Simulation summary

monoclinic Hf2Mo4CN5 (C2), neutral vacancy on the molybdenum sublattice (VMo) (site 2 of 2), 36-atom simulation cell; r2SCAN meta-GGA; mean radial shift ⟨Δr⟩ of the defect's first neighbours (negative if inward) 0.114 Å; maximum atomic displacement in the host lattice 0.264 Å
tetragonal GeP (I4mm), neutral Ge vacancy, 32-atom cell; r2SCAN meta-GGA; mean radial shift ⟨Δr⟩ of the defect's first neighbours (negative if inward) 0.053 Å; maximum atomic displacement in the host lattice 0.219 Å
cubic PuIn3 (Pm-3m), neutral vacancy on the plutonium sublattice (VPu), 32-atom simulation cell; GGA-PBEsol; mean radial shift ⟨Δr⟩ of the defect's first neighbours (negative if inward) -0.090 Å; maximum atomic displacement in the host lattice 0.090 Å
trigonal Zr3CuAl3Si2 (P31m), neutral silicon antisite on the aluminum site (SiAl), 54-atom simulation cell; r2SCAN meta-GGA; mean radial shift ⟨Δr⟩ of the defect's first neighbours (negative if inward) -0.016 Å; maximum atomic displacement in the host lattice 0.047 Å
monoclinic Cu2InSe2S (Cc), neutral vacancy on the selenium sublattice (VSe) (next to 3 Cu and 1 In), 36-atom simulation cell; r2SCAN meta-GGA; mean radial shift ⟨Δr⟩ of the defect's first neighbours (negative if inward) 0.594 Å; maximum atomic displacement in the host lattice 0.682 Å
monoclinic Cd3Ga2GeO8 (Cm), neutral vacancy on the cadmium sublattice (VCd) (site 2 of 3), 28-atom simulation cell; r2SCAN meta-GGA; mean radial shift ⟨Δr⟩ of the defect's first neighbours (negative if inward) -0.219 Å; maximum atomic displacement in the host lattice 1.898 Å
RuRhAlSi (F-43m), neutral Ru-on-Al antisite, 32-atom cell; r2SCAN meta-GGA; mean radial shift ⟨Δr⟩ of the defect's first neighbours (negative if inward) 0.049 Å; maximum atomic displacement in the host lattice 0.094 Å
rhombohedral Zr2WTi2C5 (R3m), neutral vacancy on the carbon sublattice (VC) (next to 3 Ti and 3 Zr), 40-atom simulation cell; r2SCAN meta-GGA; mean radial shift ⟨Δr⟩ of the defect's first neighbours (negative if inward) 0.078 Å; maximum atomic displacement in the host lattice 0.109 Å
tetragonal Pd9GaSn2 (I4mm), neutral gallium antisite on the tin site (GaSn) (site 2 of 2), 24-atom simulation cell; r2SCAN meta-GGA; mean radial shift ⟨Δr⟩ of the defect's first neighbours (negative if inward) -0.032 Å; maximum atomic displacement in the host lattice 0.052 Å
cubic ZnTiF6 (Fm-3m), neutral vacancy on the zinc sublattice (VZn), 32-atom simulation cell; r2SCAN meta-GGA (remark: doubtful: a reported test of magnetic order or of stability may not show what is said of it); mean radial shift ⟨Δr⟩ of the defect's first neighbours (negative if inward) 0.034 Å; maximum atomic displacement in the host lattice 0.034 Å
hexagonal SrAl2As2 (P63/mmc), neutral vacancy on the arsenic sublattice (VAs), 40-atom simulation cell; GGA-PBEsol; mean radial shift ⟨Δr⟩ of the defect's first neighbours (negative if inward) -0.170 Å; maximum atomic displacement in the host lattice 0.171 Å
cubic LaScNi4 (F-43m), neutral vacancy on the nickel sublattice (VNi), 24-atom simulation cell; r2SCAN meta-GGA; mean radial shift ⟨Δr⟩ of the defect's first neighbours (negative if inward) 0.061 Å; maximum atomic displacement in the host lattice 0.257 Å